Computed values

At the HSE06 level, triclinic K2Fe(TeO4)2·2H2O (space group #2) shows a calculated smallest direct band-gap energy Eg,dir of 1.68 eV and a calculated Eg^SOC of 1.67 eV.
According to r2SCAN, monoclinic Rh5IrIn6 (space group #10) has a Rh 4d PDOS per atom integrated over occupied states of 8.5, a barycentre of the filled part of the Rh 4d band referenced to the Fermi energy of -2.46 eV, an Ir 5d PDOS per atom integrated over occupied states of 8.2, a barycentre of the filled part of the Ir 5d band referenced to the Fermi energy of -2.71 eV, an In 5s PDOS per atom integrated over occupied states of 0.9 and a barycentre of the filled part of the In 5s band referenced to the Fermi energy of -7.03 eV.
According to r2SCAN, gamma-TiH (space group #131) has a mean vibrational wavenumber of the Ti sublattice of 212 cm⁻¹ and a mean vibrational wavenumber of the H sublattice of 1332 cm⁻¹.
At the r2SCAN level, monoclinic Gd3Co2Ge4 (space group #12) shows a zz component of the Co electric-field-gradient tensor in its principal axis system of 4.92 ×10²¹ V/m², a ηQ(Co) of 0.99, a size of the Co NMR quadrupolar coupling CQ of 50.0 MHz and a highest zero-field quadrupole resonance frequency of the Co nuclei of 9.59 MHz.
According to r2SCAN+rVV10 shifted to the HSE06 gap, monoclinic C12H12Cu2O4S4 (space group #14) has a refractive index at 589 nm at 14° to the c axis of 1.82, a n (λ = 589 nm, E at 36° to a) of 1.96 and a refractive index at 589 nm for light polarized along b of 1.97.
At the mTASK level, rhombohedral Ta2Nb2SiC2 (space group #160) (14% unlike-species pairs, R3m ordering) shows a DOS near EF (about ±0.4 eV) of 0.530 states/eV per atom.
At the r2SCAN level, FeIr (space group I41/amd) shows a magnetization M of 0.00 μB per atom.
According to r2SCAN, SrLa7Cu3ZnO16 (space group P1) has an AFM–PM transition temperature TN of 66 K, a T_MFA of 169 K, a Curie-Weiss temperature θCW of 31 K and a spin wave (SW) bandwidth WSW of 402 meV.
According to r2SCAN, of the electrons alone, at long wavelengths, orthorhombic Bi2TiO5 (space group #36) has a refractive index anisotropy (Δn) of 0.022 and a refractive index of 2.281.
According to r2SCAN, monoclinic Sc4OsCl4 (space group #15) has an rms atomic displacement of scandium per Cartesian direction at 298 K of 0.085 Å, an rms atomic displacement of osmium per Cartesian direction at 298 K of 0.068 Å and an rms atomic displacement of chlorine per Cartesian direction at 298 K of 0.107 Å.
At the r2SCAN level, hexagonal CaPd5 (space group #191) shows a bulk modulus B of 129 GPa.
According to r2SCAN+rVV10, ZrOTe (space group P4/nmm) has an E_hull of 21 meV per atom, a cohesive energy Ec of 6.19 eV atom⁻¹, a theoretical density of 6.53 g/cm³ and a DFT+SOC formation energy of -2.404 eV atom⁻¹.
According to r2SCAN, monoclinic Y3Cu2Al4 (space group #12) has a reflectivity at 450 nm of 40 %, a reflectivity at 550 nm of 45 %, a reflectivity at 633 nm of 53 % and a reflectivity at 650 nm of 55 %.
At the r2SCAN level, tetragonal CaY2Ag (space group #99) shows a magnetization of 0.17 T and an electron spin polarisation at εF of 37 %.
At the r2SCAN level, Sc4CuC2 (space group Cmcm) shows a Bader partial charge averaged over Sc sites of 1.57 e, a Bader partial charge averaged over Cu sites of -1.76 e and a Bader partial charge averaged over C sites of -2.25 e.
At the HSE06 level, cubic Cs2KAuF6 (space group #225) shows a calculated smallest direct band-gap energy Eg,dir of 3.09 eV and a calculated Eg^SOC of 3.00 eV.